First-principles data

- Cs4Mg2Cd2Sb3As (space group Fmm2): PET-OMat-S (machine-learned potential) unit-cell volume 1757 Å³, number of atoms in the cell 48
- TiCdCu2S2Se2 (space group Fmm2): r2SCAN meta-GGA cell volume V 691.4 Å³, number of atoms in the cell 32, volume per atom 21.61 Å³
- ZrHfO4 (space group P-4m2): DFT (PBEsol) conventional cell volume (6 atoms) 65.45 Å³
- Cu4Ag2F9 (space group C2/c): r2SCAN meta-GGA unit cell volume 786.0 Å³, number of atoms in the cell 60
- LuMnC (space group P42/mmc): DFT (PBE) cell volume 90.18 Å³, number of atoms in the cell 6, volume per atom 15.03 Å³
- Zn4Ba2Si3GeO14 (space group Pm): MACE-MPA-0 (machine-learned potential) conventional cell volume 357.2 Å³, number of formula units Z 1
- nickeline (NiAs) (space group P63/mmc): r2SCAN meta-GGA cell volume V (Z = 2) 56.32 Å³
- ZrHf3CN3 (space group P3m1): PET-OMat-S (machine-learned potential) conventional cell volume (Z = 1) 96.54 Å³, volume per atom 12.07 Å³
- SnGa2Y2 (space group P4/mbm): r2SCAN meta-GGA cell volume V 228.4 Å³, number of formula units Z 2
- Sr2CoTaO6 (space group Fm-3m): DFT (PBEsol) unit cell volume (40 atoms) 462.4 Å³
- NaBH3 (space group P-1): r2SCAN meta-GGA unit-cell volume (10 atoms) 93.84 Å³
- Sb3N5 (space group Imm2): DFT-LDA unit cell volume (Z = 2) 200.2 Å³
- V3Nb3C4 (space group Amm2): PET-MAD-S 1.6 (machine-learned potential) unit-cell volume (20 atoms) 216.4 Å³, volume per atom 10.82 Å³
- TiNbCP (space group P-6m2): r2SCAN meta-GGA unit-cell volume (8 atoms) 104.5 Å³
- YF3 (space group Pm-3m): SevenNet-l3i5 (machine-learned potential) cell volume 85.27 Å³, number of formula units Z 1
- Ir2I5Br (space group Cm): rev-vdW-DF2 volume of the unit cell 527.0 Å³, number of formula units Z 2